| Formula | Space group | System | Method | Result |
|---|---|---|---|---|
| Zr6FeZn5 | Immm | - | r²SCAN | bulk modulus 112 GPa |
| V2CrCsO7 | P2/c, #13 | - | r2SCAN+U | bipolar splitting 0.00 eV |
| CaSeO3 | P21/c, #14 | (100) surface, terminated by O over Se, from the bulk band edges | r²SCAN | surface electron affinity 1.34 eV |
| CoFeCaC2 | I-4m2, #119 | Cd_Ca, 1 in 5 | GGA-PBEsol | density of states within about 0.4 eV of the Fermi level 0.410 states/eV per atom |